Computed values

C5H7AgO2 (P21/c); r2SCAN+rVV10; elastic constant (C46) -2.9 GPa
AlBiSe (P21/m, No. 11), at 300 K; r2SCAN+rVV10; lattice thermal conductivity within one 100 nm grain (a) 0.49 W/(m K); lattice thermal conductivity within one 100 nm grain (b) 4.6 W/(m K); lattice thermal conductivity within one 100 nm grain (c) 1.3 W/(m K)
Ru3Sr2O8 (C2/m, No. 12); DFT (r2SCAN); isochoric specific heat at 298 K 0.418 J/(g K)
SnAl2Se (I-42d, No. 122), +3% biaxial strain in the (110) plane, other dimensions held; M08-SO; theoretical band gap 2.89 eV